Calculated properties

When orthorhombic LiLa4GaO8 (#65) is calculated with HSE, the unit cell volume (Z = 2) is 367.4 Å³ and the volume per atom is 13.12 Å³.
We ran HSE on ZnBe3Te4 (Pmn21) and found that its cell volume (16 atoms) is 381.8 Å³.